First-principles data

formula	space group	theory	result
In2AuIr2La5	P4/mbm	r²SCAN	unscreened Drude ħω_p 2.54 eV; smallest principal value of unscreened ħω_p 1.93 eV; lowest plasmon frequency 11.78 eV; −ε′/ε″ (633 nm) 0.16; absorptance averaged over the solar spectrum in the opaque limit 42 %; daylight transmittance of a 10 nm film 29 %
MnYbSb2	P4/nmm	r²SCAN	(ρλ)_max (worst transport axis) 635 ×10⁻¹⁶ Ω m²